Calculated properties

According to PET-OMat-S (machine-learned potential), Pt$_{7}$TiSi$_{5}$Ge$_{3}$ in Pm has a unit cell volume of 256.0 Å³ and a number of atoms in the cell of 16.
At the r²SCAN+D3(BJ) level, SrCaGaSbO6 in I-4 shows a unit cell volume (Z = 2) of 234.5 Å³ and a volume per atom of 11.73 Å³.
According to r²SCAN+U, Co$_{2}$PbF$_{8}$ in I$\bar{4}$2m has a unit cell volume of 288.4 Å³ and a number of formula units Z of 2.
According to PET-OMat-S (machine-learned potential), IrAgK$_{2}$Cl$_{6}$ in P$\bar{3}$m1 has a unit cell volume (10 atoms) of 294.8 Å³.